[PET-OMAD-S (machine-learned potential)] Zr4RhCu [Cmmm]: volume of the unit cell = 224.6 Å³, number of atoms in the cell = 12
[r2SCAN] InIr2PS3 [Ima2]: volume of the conventional unit cell = 539.6 Å³, number of formula units Z = 4
[PBE] Hf6Mn16Si7 [Fm-3m]: cell volume V = 1552 Å³, number of formula units Z = 4
[r²SCAN+rVV10] Ca2BiI [C2/c]: cell volume (Z = 8) = 1106 Å³, volume per atom = 34.56 Å³
[r2SCAN] ScFe6Ga6 [Immm]: unit cell volume = 359.8 Å³, number of atoms in the cell = 26
[PBEsol] Zn3CdSSe2Te [Ima2]: unit cell volume = 777.8 Å³, number of formula units Z = 4
[r²SCAN+rVV10] Cs4KTl3Br8 [R-3m]: cell volume (hexagonal axes) = 1967 Å³, number of formula units Z = 3
[r2SCAN] SbIn3S4Te2 [Cm]: volume of the conventional unit cell = 656.4 Å³, number of atoms in the cell = 20
[PBE] T2-Nb5SiB2: cell volume V = 457.0 Å³, number of atoms in the cell = 32, volume per atom = 14.28 Å³
[r2SCAN] Ho3SiS2 [Immm]: unit cell volume (Z = 2) = 263.9 Å³
[SevenNet-l3i5 (machine-learned potential)] Sn4O5 [C2/m]: volume of the unit cell (Z = 2) = 292.1 Å³
[r2SCAN] In4AsTe3 [Pm-3m]: cell volume V = 227.0 Å³, number of atoms in the cell = 8
[rev-vdW-DF2] Sc2AgAl [F-43m]: unit-cell volume (Z = 4) = 312.3 Å³, volume per atom = 19.52 Å³
[PBEsol] Pt3Cd3Sn2 [Pm]: unit-cell volume = 153.5 Å³, number of formula units Z = 1
[HSE06] Sc2Rh4ZnIn [R-3m]: volume of the unit cell (hexagonal axes) = 373.7 Å³, number of formula units Z = 3
[optB88-vdW] K3NaN4F2 [Cm]: unit-cell volume = 334.8 Å³, number of formula units Z = 2, volume per atom = 16.74 Å³
[PBEsol] WMo [Imma]: cell volume = 124.0 Å³, number of atoms in the cell = 8
[r2SCAN] CaY5S6 [C2/m]: volume of the conventional unit cell (24 atoms) = 511.0 Å³
[HSE12s] GdC2 [C2/c]: unit-cell volume = 176.3 Å³, number of atoms in the cell = 12
[r²SCAN+rVV10] Tl2PrSmS4 [P2/m]: unit cell volume = 219.8 Å³, number of formula units Z = 1
[PBEsol] ordered Cs0.25Rb0.25K0.5CdAs [C2/m]: unit cell volume (24 atoms) = 745.0 Å³
[r²SCAN+rVV10] NaTlPb2I6 [R3]: unit-cell volume (hexagonal axes, Z = 3) = 1282 Å³
[r2SCAN] Cu3Ge [P63/mmc]: unit cell volume = 99.04 Å³, number of atoms in the cell = 8
[r2SCAN] PuAl2 [P6/mmm] (remark: not the ground state; doubtful: it relaxed to a cell whose proportions differ from the given one's by over 8%): volume of the conventional unit cell (Z = 1) = 61.23 Å³, volume per atom = 20.41 Å³